amorphous In-Ge-Zn-Al-O (cation ratio In:Ge:Zn:Al = 53:22:13:12) by r2SCAN+rVV10 (remark: a learned potential made the glass) -> harmonic lattice specific heat CV at 100 K 0.185 J/(g K), harmonic lattice specific heat CV at 150 K 0.269 J/(g K), harmonic lattice specific heat CV at 200 K 0.335 J/(g K), harmonic lattice specific heat CV at 250 K 0.385 J/(g K), harmonic lattice specific heat CV at 300 K 0.422 J/(g K), harmonic lattice specific heat CV at 400 K 0.471 J/(g K)
tetragonal Rb2KScF6 by r2SCAN shifted to the HSE06 gap -> refractive index extrapolated to infinite wavelength 1.44, ε∞ 2.07, n(589 nm) 1.45, optical anisotropy Δn in the long-wavelength limit 0.002, refractive-index anisotropy at 589 nm 0.002, V-number 90
trigonal K6Mn3Br14 [No. 143] by r2SCAN+rVV10 (remark: the magnetic order is undecided) -> largest atom-resolved magnetic moment 4.32 μ_B, magnetization 0.20 T, E(lowest non-FM order) − E(FM) 0.0 meV per magnetic atom
orthorhombic Hg·NH3 [No. 39] by HSE06 hybrid DFT -> calculated SOC-corrected band gap 0.00 eV
Co4Pt4Ni [I4/mmm], (100) surface, 7.9 Å film by vdW-DF-C09 -> near-Fermi-level density of states (DOS, window half-width ≈ 0.2 eV) 1.197 states/eV per atom, spin polarisation near the Fermi level -52.02 %, maximum atom-resolved spin moment 1.992 μ_B
InAu2Sb [P-6m2], neutral In-on-Sb antisite, 32-atom cell by r2SCAN-L -> near-Fermi-level density of states (DOS, window half-width ≈ 0.4 eV) 0.327 states/eV per atom
C12H8F2OS [P-1] by r2SCAN+rVV10 shifted to the HSE06 gap -> refractive index at 589 nm for light polarized at 9° to a 1.58, refractive index at 589 nm at 26° to the c axis 1.99, 589 nm refractive index along an indicatrix axis inclined at 47° to b 2.16
monoclinic ZrTi2Ni4As4 [No. 6] by r2SCAN meta-GGA -> arsenic 4s occupation number per atom 1.6, As 4s-band center vs. EF (occupied states) -12.29 eV, arsenic 4p occupation number per atom 3.9, As 4p-band center vs. EF (occupied states) -4.50 eV